## monoclinic CrLuO4Cl in #12
r²SCAN results
ΔE_hull: 0.0 meV/atom
cohesive energy of the solid: 5.42 eV per atom
ρ: 5.05 g/cm3

## rhombohedral Bi3Au8La in #160
r²SCAN results
CIELAB lightness L*: 82
CIELAB a*: 0.00
CIELAB yellow-blue coordinate b*: 2
CIELAB chroma C*: 2

## Nb2Ir2InSb in I-42d, (101) surface, ending in Ir over NbSb, from the bulk band edges
HSE results
surface ionization potential (IP): 4.5 eV

## W2Be in I4/mcm
GGA-PBEsol results
compression modulus: 283 GPa

## Ag4(SO4)Te in P213
r²SCAN results
gravimetric heat capacity (T = 300 K): 0.312 kJ/(kg K)

## MgVI4 in R-3m
LDA (VWN) results
remark: doubtful
average electron effective mass: 1.62 m₀

## Ga2Nb3S6 in R32
r2SCAN+rVV10 results
minimum Nb–S interatomic distance: 2.48 angstrom
minimum Ga–S interatomic distance: 2.63 angstrom

## trigonal UCrInO6 in #163
r2SCAN+U results
volume: 12 A^3/atom